Simulation summary

With r²SCAN+rVV10, we obtain for the Sb(0001)/La-terminated La<sub>2</sub>SiO<sub>5</sub>(010) (X1 oxyorthosilicate type) interface (remark: this method failed a lab check: a work of adhesion's change between two substrates) a work of separation of 0.390 J m⁻², an effective work of adhesion min(W<sub>sep</sub>, 2γ_metal) of 0.386 J m⁻² and a contact angle (CA) of 73.4 degrees.

With r²SCAN, we obtain for SmIr<sub>2</sub>Ge<sub>2</sub> (P4/nmm) a σ<sub>abs</sub>/V for a small spherical nanoparticle in water at λ = 400–700 nm of 18 μm²/μm³ and a σ<sub>abs</sub>/V for a small spherical nanoparticle in water at λ = 700–1350 nm of 5.6 μm²/μm³.

Calculations on PdAu5Zn4 (P4/mmm) with r²SCAN (remark: elastically unstable) yield an elastic constant C<sub>11</sub> of 139 GPa, an elastic constant C<sub>12</sub> of 142 GPa, an elastic constant C<sub>13</sub> of 142 GPa, an elastic constant C<sub>33</sub> of 149 GPa, an elastic constant C<sub>44</sub> of 55.3 GPa and an elastic constant C<sub>66</sub> of 57.2 GPa.

Calculations on Cs(NH3)2Se (Cmcm) with r²SCAN+rVV10 yield a NN N–H separation of 1.02 Å, a NN H–Se separation of 2.72 Å and a NN Cs–N separation of 3.32 Å.